DFT results

According to r²SCAN, orthorhombic VTiSi4 (F222, No. 22) (+1.5% (001) biaxial strain) has a maximum distance from V to its first-shell neighbors of 2.774 angstrom and an ε_zz (z normal to the (001) plane) of -0.483 %.